{"formula": "V2O3F", "sg": "Amm2", "xc": "r²SCAN+U", "electron effective mass [m_e]": 3.20}
{"formula": "orthorhombic Al2 O5 Pb1", "sg": "Cmcm, no. 63", "xc": "DFT-r2SCAN", "electron effective mass [m_e]": 0.40}
{"formula": "tetragonal ordered HgGe0.5Si0.5P2", "sg": "I-4, no. 82", "xc": "SCAN+rVV10", "electron effective mass [m_e]": 0.08}
{"formula": "triclinic C34H20F4O2", "sg": "P-1, no. 2", "xc": "HISS", "remark": "doubtful", "electron effective mass [m_e]": 3.12}
{"formula": "rhombohedral O2 Rb1 Yb1", "sg": "R-3m, no. 166", "xc": "SCAN+rVV10", "electron effective mass [m_e]": 0.56}
{"formula": "pyrite-type GeN2", "xc": "r²SCAN, without spin-orbit coupling, over all directions", "electron effective mass [m_e]": 0.55}
{"formula": "monoclinic FeC6N6H4", "sg": "P21/c, no. 14", "xc": "r²SCAN+rVV10", "electron effective mass [m_e]": 6.70}
{"formula": "ScInN2", "sg": "R3m", "xc": "LMBJ", "electron effective mass [m_e]": 0.29}
{"formula": "Cs2CdO2", "sg": "I4/mmm", "xc": "mBEEF", "electron effective mass [m_e]": 0.69}
{"formula": "orthorhombic B5 Eu1 F3 O7", "sg": "Cmc21, no. 36", "xc": "DFT-r2SCAN", "electron effective mass [m_e]": 0.63}
{"formula": "Bi2TiO5", "sg": "Cmcm", "xc": "DFT-r2SCAN", "electron effective mass [m_e]": 0.65}
{"formula": "tetragonal GaNbO4 (gallium niobate)", "sg": "I-4, no. 82", "xc": "r²SCAN+rVV10", "electron effective mass [m_e]": 1.20}
{"formula": "monoclinic Br4 Li1 Pb1 Rb1", "sg": "P21/m, no. 11", "xc": "r²SCAN+rVV10", "electron effective mass [m_e]": 1.50}
{"formula": "orthorhombic Ag1 B3 O5", "sg": "Pna21, no. 33", "xc": "DFT-r2SCAN", "electron effective mass [m_e]": 0.95}
{"formula": "monoclinic Ge1 Hf1 O8 Si2", "sg": "Pm, no. 6", "xc": "LAK", "electron effective mass [m_e]": 0.68}
{"formula": "rhombohedral K1 Sc1 Te2", "sg": "R-3m, no. 166", "xc": "DFT (LDA)", "electron effective mass [m_e]": 0.54}
{"formula": "triclinic C14H19N3O3", "sg": "P-1, no. 2", "xc": "r²SCAN+rVV10", "electron effective mass [m_e]": 6.90}
{"formula": "trigonal Be1 Cd3 Pb2 Se6", "sg": "P3m1, no. 156", "xc": "DFT-PBEsol", "electron effective mass [m_e]": 0.60}
{"formula": "triclinic As1 Cs2 H3 O8 Se1", "sg": "P-1, no. 2", "xc": "DFT-r2SCAN", "electron effective mass [m_e]": 0.60}
{"formula": "monoclinic C13H19N3O2", "sg": "P21, no. 4", "xc": "r²SCAN+rVV10", "electron effective mass [m_e]": 22.00}
{"formula": "Ca2TaWO6", "sg": "P21/m", "xc": "r²SCAN+U", "electron effective mass [m_e]": 2.80}
{"formula": "monoclinic Ho1 Na2 Pu1 Te4", "sg": "P2/m, no. 10", "xc": "r²SCAN+rVV10", "electron effective mass [m_e]": 9.20}
{"formula": "C8H4N2S2", "sg": "P21/c", "case": "at 6 GPa", "xc": "rVV10", "electron effective mass [m_e]": 3.54}
{"formula": "triclinic Ba2 O8 Os1 Pa1", "sg": "P-1, no. 2", "xc": "DFT-r2SCAN", "electron effective mass [m_e]": 7.10}